First-principles data

Q: What does DFT (r2SCAN) give for La₅Rh₂Ga₅ (C2/m, No. 12)?
A: The average QTAIM atomic volume of La is 24.2 Å^3, the average QTAIM atomic volume of Rh is 24.5 Å^3 and the average QTAIM atomic volume of Ga is 25.5 Å^3.

Task: estimate the r2SCAN with HSE06 band edges result for N on B's site in Sr2BN2F (Pnma).
Answer: ZPL energy for electron capture by the +1 charge state 2.49 eV, reorganization energy for electron capture by the q = +1 defect 1.47 eV, average phonon energy ⟨ħω⟩ for electron trapping at a defect of charge +1 88 meV, lower bound on the Huang–Rhys factor S for electron capture in charge state +1 16.7, classical barrier for electron capture by multiphonon emission at a center of charge +1 0.18 eV and emission peak energy for radiative electron capture in charge state +1 1.02 eV

Q: What does DFT (r2SCAN) give for LaPt2In (Amm2)?
A: The 5d-projected electron count per La site in the occupied bands is 2.1, the barycentre of the filled part of the La 5d band referenced to the Fermi energy is -3.64 eV, the 4f-projected electron count per La site in the occupied bands is 0.3, the barycentre of the filled part of the La 4f band referenced to the Fermi energy is -2.61 eV, the 5d-projected electron count per Pt site in the occupied bands is 9.0 and the barycentre of the filled part of the Pt 5d band referenced to the Fermi energy is -3.49 eV.

Q: What does SOGGA give for K3ZnF6 (P-1)?
A: The E_form is -2.35 eV/atom.